Computed values

| Crystal | Symmetry | Method | Deformation potential E_def of the valence band [eV] |
|---|---|---|---|
| Y2Se3 | Fddd, No. 70 | strained cells' levels (r2SCAN, without spin-orbit coupling) | 1.2 |
| chalcopyrite SnZnAs2 | - | strained cells' levels (r2SCAN, without spin-orbit coupling) | 1.8 |